formula, space group, case, theory, remark, result, experiment
Sc2Au8Zn, Immm, -, r²SCAN, -, ΔE_f -0.50 eV atom⁻¹, -
BeHg3S2Se2, R3m, -, GGA-PBEsol, -, VRH shear modulus G 17.21 GPa; modulus of elasticity (Hill average) 47.02 GPa; elastic tensor component C11 76.94 GPa; elastic tensor component C12 42.53 GPa; elastic tensor component C13 46.20 GPa; elastic tensor component C33 116.0 GPa, -
orthorhombic perovskite YScO3, -, Mg_Y, r2SCAN with HSE06 band edges, -, number of unpaired electrons per defect of charge +1 0.00; number of unpaired electrons per defect of charge 0 1; number of unpaired electrons per defect of charge -1 0.00, -
KLaI4, P2/m, -, r2SCAN+rVV10, -, valence-band density-of-states effective mass 1.7 m_0; valence band effective density of states N_v at 300 K 5.8e+19 cm^-3; energy offset between the first and second valence bands 0.13 eV, -
Rb2AgCl7, C2/m, -, r2SCAN+rVV10, -, calculated E_g 0.77 eV, -
TaMn3Pt12, P4/mmm, -, r2SCAN with spin–orbit coupling, -, anisotropy constant K -0.55 MJ/m³; magnetic anisotropy ΔE -0.28 meV per magnetic atom; spin magnetization 0.67 T, -
YAuSnSe3, Pnma, -, r2SCAN+rVV10, -, energy offset between the first and second valence bands 0.14 eV, -
YZr2N3, P4/nmm, spin-orbit: if heavy, linear response in r2SCAN, -, electron-phonon coupling strength 0.83, -
amorphous La2Si2O7, -, "Cu_Si, mean value for the sites sampled", HSE, this method failed its lab check; a learned potential made the glass, (2-/-) CTL above the VBM 1.91 eV; (2-/-) CTL below the CBM 3.93 eV; (3-/2-) CTL above the VBM 3.83 eV; (3-/2-) CTL below the CBM 2.00 eV, -
Ce2AmBi3, P-3m1, -, r2SCAN+rVV10, -, DOS at E_F 1.27 per eV per atom, -
Ag2BaS2(0001) [P-3m1] contacted by Hf3Te2(001) [I4/mmm], -, -, r2SCAN+rVV10 with HSE06 band edges, this method failed a lab check: a barrier's change between two metals on one substrate, E_c − E_F at the interface 1.01 eV; E_F − E_v at the interface 0.977 eV, -
Mg4TiN4, P-1, holes, HSE06 with spin–orbit coupling, -, maximum power factor per unit relaxation time (PF/τ) at 300 K 15 ×10¹⁰ W/(m K² s); maximum power factor per unit relaxation time (PF/τ) at 600 K 22 ×10¹⁰ W/(m K² s); maximum power factor per unit relaxation time (PF/τ) at 900 K 26 ×10¹⁰ W/(m K² s), -
CsNaTiBr6, P312, -, r²SCAN, -, r2SCAN band gap without spin-orbit coupling 2.03 eV, -
B1 BaSe, -, -, BEEF-vdW, -, ΔE_f -2.15 eV atom⁻¹, "formation enthalpy -378.7 kJ/mol (powder, 298.15 K, aqueous solution calorimetry)"
V2Fe3Al3, Immm, -, r²SCAN, -, K_0 124 GPa, -
Ba4Ge3O10, I4/mmm, +1.5% uniaxial strain along [110], r²SCAN, -, lowest q = 0 optical phonon frequency ν_opt (minus sign if imaginary) 64.02 cm-1, -
YCu12, I4/mmm, -, r²SCAN, -, mean atoms-in-molecules (AIM) basin volume for Y 14.6 Å^3; mean atoms-in-molecules (AIM) basin volume for Cu 12.8 Å^3, -
Sc3Ni2PdGa3, P-62m, -, r²SCAN, -, Fermi-level DOS projected onto Sc 3d orbitals (per eV per Sc atom) 0.75; Fermi-level DOS projected onto Ni 3d orbitals (per eV per Ni atom) 0.35; Fermi-level DOS projected onto Pd 4d orbitals (per eV per Pd atom) 0.19; Fermi-level DOS projected onto Ga 4s orbitals (per eV per Ga atom) 0.022; Fermi-level DOS projected onto Ga 4p orbitals (per eV per Ga atom) 0.50, -
BaCuTe2O7, Ama2, -, r²SCAN, -, square root of the a-axis mean-square displacement of Ba at 298 K 0.089 Å; rms displacement of Ba along the b axis at 298 K 0.092 Å; 298 K rms displacement ⟨u_c²⟩^(1/2) of barium atoms 0.080 Å; square root of the a-axis mean-square displacement of Cu at 298 K 0.065 Å; rms displacement of Cu along the b axis at 298 K 0.097 Å; 298 K rms displacement ⟨u_c²⟩^(1/2) of copper atoms 0.068 Å, -
Y3Si5 on InGaAs2(110), -, -, r²SCAN, -, interface energy -0.0504 J/m², -
defect chalcopyrite CdAl2Te4, -, "Si_Al, 2b site (0, 0, 0.5)", r2SCAN+rVV10 with HSE06 band edges, -, number of unpaired electrons per defect of charge +1 0.00; number of unpaired electrons per defect of charge 0 1; number of unpaired electrons per defect of charge -1 0.00, -
Ta3NbN4O4, P1, -, GGA-PBEsol, -, Γ-point frequency of the computational cell's topmost phonon branch 820.6 cm-1; alloy formation enthalpy from the P21/c parent compounds TaNO and NbNO 0.064 meV atom⁻¹, -
ZnInAsTe, R3m, "Fe_Zn, at the allowed chemical potentials that minimize its formation energy", r2SCAN+rVV10 with HSE06 band edges, further charges may be stable, "formation energy (charge +1, Fermi level at VBM) 0.41 eV; formation energy (charge 0, Fermi level at VBM) 0.69 eV; formation energy (charge -1, Fermi level at VBM) 1.98 eV", -
RhSi4P4, P1, -, r²SCAN, -, spectral position of the reflectivity minimum 700 nm; reflectivity at the dip wavelength 24 %, -
Ca2ZnO3, Immm, -, LDA, -, directionally averaged hole effective mass (harmonic mean) 1.698 m_0, -
La2AuSb4, P-4m2, -, r2SCAN+rVV10, -, ε_2^inter(3 eV) 13; ε_2^inter(5 eV) 8.2, -
Zr3Ru3Ge2B, P-62m, -, r²SCAN, -, shear elastic modulus 112 GPa; modulus of elasticity in tension 282 GPa; ν 0.26; density 8.79 g/cm^3; B 196 GPa; universal elastic anisotropy index 0.26, -
Zn2VO4, Imma, -, "Meep, on r2SCAN with the gap of HSE06", -, extinction ratio of the wire-grid polariser at a wavelength of 248 nm 19.5 dB; WGP transmission T (λ = 248 nm) 54 %, -
P, Pa-3, -, v2-sregTM, -, lowest photon energy hν with α ≥ 10 μm⁻¹ 2.456 eV; reflectance (589 nm) 24.35 %; optical constant n at 589 nm 2.933; extinction coefficient κ (λ = 589 nm) 0.204; optical constant n at 193 nm 2.111; extinction coefficient κ (λ = 193 nm) 0.001, "P (I-43m): refractive index 2.1442 (at 589 nm, isotropic form)"
Cs2PbGeBr6, Fm-3m, -, r2SCAN+rVV10, -, electron density-of-states effective mass 0.80 m_0; N_C (300 K) 1.8e+19 cm^-3; ΔE to next CB 0.00 eV; hole effective mass m_p* 0.12 m_0; valence-band density-of-states effective mass 0.11 m_0; valence band effective density of states N_v at 300 K 9.3e+17 cm^-3, -
Pt2NiAg3, C2/m, -, PET-OMat-S (machine-learned potential), -, volume per atom 15.7 Å^3/atom, -
Ta5C3, P63/mmc, -, r²SCAN, -, ΔE_f -0.53 eV atom⁻¹, -